First-principles data

* NbNS in P3m1: r2SCAN+rVV10 density 4.66 g/cm³, cohesive energy 5.91 eV/atom
* B6GdScTi in P6mm: DFT (r2SCAN) largest atomic moment 7.10 μB, magnetisation 0.94 T, size of the spin polarisation at Fermi level 22 %, lead of parallel spins over the best other order 0.0 meV per magnetic atom
* Na3Cr5O8 in P2/m: r2SCAN+U density 4.62 g/cm³, energy above competing phases 110 meV/atom
* Cr3NPt in Pm-3m: DFT (PBE) calculated band gap 0.00 eV
* Al2ReO3(CN)3 in R3: DFT (PBEsol) volume 11.9 Å³/atom
* S3SeZn4 in P-43m: HSE06@PBE calculated band gap 3.03 eV
* BaCuP in P63/mmc: DFT (r2SCAN) formation energy -0.89 eV/atom
* CuI in P4/nmm: r2SCAN+D4 density 5.96 g/cm³ [lab value: CuI (marshite, F-43m): density = 5.67 g/cm³]
* LaTe in P6_3/mmc: DFT (PBEsol) resistivity times mean free path, ρλ (along c) 14.28 10⁻¹⁶ Ω m²
* In2AlP2Sb in P3m1: DFT (PBEsol) density 4.618 g/cm³, mean distance to the nearest neighbour 2.507 Å, lattice constant a 4.197 Å, lattice constant c 10.38 Å, mean distance from the In site to its 4 nearest neighbours 2.645 Å
* NaP2Ru2 in I4/mmm: DFT (r2SCAN) bulk modulus 102 GPa
* Al2PSb(11-20) in P3m1, slab thickness = 4.1 Å: HSE06@PBE surface electron affinity 3.52 eV
* AuCdHf in P-62m: DFT (r2SCAN) bulk modulus 128 GPa
* MoSe4W in C2/m, isolated sheet, 2L: PBE+D3(BJ) cleavage energy 0.59 J/m2
* EuH2S2 in R-3m: r2SCAN+rVV10 density 3.95 g/cm³, energy above competing phases 203 meV/atom, cohesive energy 3.56 eV/atom
* FMnO3P in P6_3mc, gap: HSE06, wavelength: 589, thickness: 500: r2SCAN+rVV10 with independent particles and HSE06's gap, where absorption reaches 1 per μm photon energy at which absorption reaches 1 per μm 5.67 eV
* Ga2H2Te9Zn7 in Amm2: r2SCAN with spin-orbit coupling spin splitting at the valence edge in r2SCAN 2 meV, Rashba coefficient of the valence edge in r2SCAN 0.22 eV Å, share of the valence edge's spins on one axis in r2SCAN 98 %, overall share of the valence edge's spins on one axis in r2SCAN 94 %, spin splitting at the conduction edge in r2SCAN 12 meV
* CuRu3 in P-6m2: DFT (PBEsol) (remark: without LO-TO splitting) highest zone-center phonon 287 cm-1
* ZrTe2 in P63mc: r2SCAN+D4 density 5.96 g/cm³, energy above competing phases 7 meV/atom, states at Fermi level 0.19 per eV per atom [lab value: ZrTe2 (P-3m1): density = 6.38 g/cm³]
* LaMnAl in Imma: DFT (r2SCAN) volume 22.3 Å³/atom
* Ir2Mg2Si in C2/c, spin-paired calculation: DFT (r2SCAN) bulk modulus 126 GPa
* CsNaS4W in I-4: r2SCAN+rVV10 density 3.60 g/cm³, energy above competing phases 57 meV/atom, cohesive energy 4.27 eV/atom
* TlMnCrO4 in P21/m: r2SCAN+rVV10 density 6.61 g/cm³, energy above competing phases -12 meV/atom, cohesive energy 4.96 eV/atom
* BrH2O2Sc in P2_1/m: r2SCAN+rVV10 calculated least direct gap 2.61 eV
* PdSe3Sr2 in Immm: SevenNet-l3i5 (machine-learned potential) volume 27.9 Å³/atom
* GeSc2Se2Te2 in I-4m2, under 4 GPa pressure: DFT (PBEsol) lattice constant a 5.482 Å, lattice constant c 11.17 Å, density 5.698 g/cm³, mean distance to the nearest neighbour 2.730 Å, shortest distance from Sc to its first shell of neighbours 2.716 Å, longest distance from Sc to its first shell of neighbours 2.769 Å
* Co2O5P in P4_122: r2SCAN+U calculated least direct gap 1.09 eV
* Cs2Na2TiTe4 in P42/mcm, temperature: 300: Boltzmann equation in PET-MAD, on a structure that the potential relaxed and DFT didn't share of the lattice thermal conductivity that is tunnelling between modes at 300 K by the Boltzmann equation in a learned potential 35 %, share of the heat-carrying phonons' scattering that is by four-phonon collisions at 300 K by the Boltzmann equation in a learned potential 23 %, free path beyond which half of the heat is carried at 300 K by the Boltzmann equation in a learned potential 3.0 nm
* Al2CoCrO6 in Cm: DFT (PBE) volume 9.9 Å³/atom
* TaTeZr in P4/nmm, spin-paired calculation: r2SCAN+rVV10 formation energy -0.56 eV/atom
* Na2S4SiZn in I-4: DFT (r2SCAN) static dielectric constant 8.4
* ThOsSi in P4/nmm: DFT (r2SCAN) formation energy -0.74 eV/atom